compound, symmetry, theory, remark, result
InNbO3, Fd-3m, r²SCAN, -, cell volume (Z = 16) 1183 Å³; volume per atom 14.79 Å³
Sc2RuPt, Fm-3m, OFR2, -, conventional cell volume 265.5 Å³; number of atoms in the cell 16; volume per atom 16.60 Å³
WPO5, P4/nmm, PET-OMat-S (machine-learned potential), -, conventional cell volume (14 atoms) 169.4 Å³
Cd3S2Se, C2/m, GGA-PBEsol, -, unit cell volume 496.5 Å³; number of atoms in the cell 24
Ba4Pd8As4Bi3Sb, Amm2, PET-OMat-S (machine-learned potential), -, unit cell volume (Z = 2) 974.5 Å³
TaMo2Se2Te4, P3m1, BEEF-vdW, -, unit cell volume (9 atoms) 238.1 Å³
BeZnSe2, Pmc2_1, r²SCAN, -, volume of the conventional unit cell (8 atoms) 158.4 Å³
MnAgTl2Te4, I-42m, GGA-PBEsol, -, unit cell volume (16 atoms) 546.0 Å³
Hf2Au, I4/mmm, "PET-OMATPES (a learned potential that was trained on r²SCAN), at its own relaxed structure and not DFT's", -, volume of the conventional unit cell (6 atoms) 121.0 Å³
AgLi2LaP2, P-3m1, LDA, -, unit cell volume 101.4 Å³; number of formula units Z 1
MnFePd2, Cmmm, r²SCAN, -, unit-cell volume (Z = 4) 228.3 Å³
Mg2ZnO3, P-6m2, PET-OMAD-S (machine-learned potential), -, volume of the conventional unit cell (12 atoms) 134.0 Å³
Th2SiGeO8, I-4m2, LDA, -, cell volume 326.1 Å³; number of formula units Z 2; volume per atom 13.59 Å³
CuMg23Cd7GaO32, Cm, r²SCANh, -, volume of the unit cell (128 atoms) 1613 Å³; volume per atom 12.60 Å³
Pd6CuAuIn2, P-1, PET-OMat-S (machine-learned potential), -, unit cell volume 324.3 Å³; number of formula units Z 2
ScAlTa2O8, Imm2, PET-OMat-S (machine-learned potential), -, cell volume 272.9 Å³; number of atoms in the cell 24
alpha-GeTe, -, r²SCAN, -, "unit cell volume (hexagonal axes, 6 atoms) 167.2 Å³"
Nb2V3W3, Cmmm, HISS, -, unit cell volume (Z = 2) 244.9 Å³
fcc Ba, -, GGA-PBE, -, cell volume (4 atoms) 255.8 Å³
Sr2Ag2PBi, P3m1, r²SCAN, -, unit cell volume (Z = 1) 161.8 Å³; volume per atom 26.96 Å³
LiScMg2Cr4Si4, P4/nmm, r²SCAN, -, conventional cell volume (Z = 2) 397.9 Å³; volume per atom 16.58 Å³
Na2SiO3, Cmc2_1, HSEsol, -, unit cell volume (24 atoms) 301.7 Å³; volume per atom 12.57 Å³
CoPb2, I4/mcm, optB88-vdW, -, unit cell volume 255.2 Å³; number of formula units Z 4
RuIrP, F-43m, r²SCAN, -, volume of the conventional unit cell (12 atoms) 169.0 Å³
V4Mo, R-3m, PET-MAD-S 1.6 (machine-learned potential), -, "unit cell volume (hexagonal axes, Z = 3) 208.4 Å³"
Y2Ru2In3, C2/m, r²SCAN, -, cell volume V (14 atoms) 301.7 Å³; volume per atom 21.55 Å³
MgSn3O4, Amm2, GGA-PBEsol, "doubtful: the cells may differ in a second way, such as a distortion that only some of them made, so their differences needn't come from the stated change", unit-cell volume (Z = 2) 254.1 Å³; volume per atom 15.88 Å³
Fe2Ga2Ge3, P-4m2, r²SCAN, -, unit cell volume (Z = 11) 1374 Å³
CSiO4, I4_1md, GGA-PBEsol, -, cell volume 228.1 Å³; number of formula units Z 4
ScHf2N, C2/m, r²SCAN, -, conventional cell volume 1086 Å³; number of formula units Z 16; volume per atom 16.97 Å³
HoMgIn, P-62m, r²SCAN, -, conventional cell volume 224.4 Å³; number of formula units Z 3
ZrAuGa, P6_3/mmc, OFR2, -, unit-cell volume (6 atoms) 106.6 Å³